Calculated properties

crystal, symmetry, method, remark, result
SrScS₂F, P4/mmm, DFT-r2SCAN, -, volume of the conventional unit cell 103.4 Å³; number of formula units Z 1
ZrNi₂P₂, I4/mmm, BEEF-vdW, -, volume of the conventional unit cell (Z = 2) 131.7 Å³; volume per atom 13.17 Å³
Mo₂SSe₃, Cm, rev-vdW-DF2, -, volume of the conventional unit cell 494.8 Å³; number of formula units Z 4
body-centered cubic Sn, -, PBE+D3(BJ), -, volume of the conventional unit cell 52.45 Å³; number of atoms in the cell 2
Ca₂NiAu₃Ga₄, P-4m2, MACE-MPA-0 (machine-learned potential), -, volume of the conventional unit cell (10 atoms) 200.7 Å³; volume per atom 20.07 Å³
Sn₃Ge₃SiC, Pm, DFT-PBEsol, doubtful: this method may have relaxed the cell to another structure than the given one, volume of the conventional unit cell 187.1 Å³; number of atoms in the cell 8; volume per atom 23.38 Å³
FeCo₂B, Pna2₁, PET-OMat-S (machine-learned potential), -, volume of the conventional unit cell (Z = 4) 152.3 Å³
LiCdGa, P6/mmm, DFT-r2SCAN, -, volume of the conventional unit cell 113.9 Å³; number of formula units Z 2; volume per atom 18.99 Å³
RbVF₃, Pm-3m, DFT-r2SCAN, -, volume of the conventional unit cell (Z = 1) 72.90 Å³; volume per atom 14.58 Å³
TiReS4, P-6m2, rev-vdW-DF2, -, volume of the conventional unit cell (Z = 1) 106.1 Å³
V5W5Si6, Cm, DFT-PBE, -, volume of the conventional unit cell 446.4 Å³; number of formula units Z 2
Fe₃Cu₄Ga, P4/mmm, DFT-r2SCAN, -, volume of the conventional unit cell (Z = 1) 96.27 Å³; volume per atom 12.03 Å³
Cd₃Fe(SO₄)₄, Pm, DFT-r2SCAN, -, volume of the conventional unit cell 289.0 Å³; number of formula units Z 1
B2 RuSi, -, DFT-PBE, -, volume of the conventional unit cell (2 atoms) 25.32 Å³
HfRu4Zn2Ge, P4/mmm, MACE-MPA-0 (machine-learned potential), -, volume of the conventional unit cell 117.6 Å³; number of atoms in the cell 8; volume per atom 14.70 Å³
PbNbO₃, Pm-3m, DFT-PBEsol, -, volume of the conventional unit cell (5 atoms) 66.08 Å³
Ta₂Se, P4/nmm, DFT-PBE, -, volume of the conventional unit cell (Z = 2) 122.0 Å³
MgP2, Pna21, DFT-r2SCAN, -, volume of the conventional unit cell 277.3 Å³; number of formula units Z 4
Ir4GeSi, P-6m2, PET-OMat-S (machine-learned potential), -, volume of the conventional unit cell 86.18 Å³; number of formula units Z 1; volume per atom 14.36 Å³
ordered Ga₀.₅Al₀.₅As, P4/mmm, DFT-PBEsol, -, volume of the conventional unit cell (4 atoms) 73.71 Å³; volume per atom 18.43 Å³
WRuNi₂, I-4m2, HSE12s, -, volume of the conventional unit cell 98.44 Å³; number of atoms in the cell 8
ZrTa, P4/nmm, rev-vdW-DF2, -, volume of the conventional unit cell 81.06 Å³; number of formula units Z 2
Cs₄CeNp₃Se₈, R-3m, r²SCAN+rVV10, -, volume of the conventional unit cell (hexagonal axes) 1643 Å³; number of formula units Z 3; volume per atom 34.23 Å³
Au₅ZnGa, Cmcm, DFT-r2SCAN, -, volume of the conventional unit cell 485.0 Å³; number of atoms in the cell 28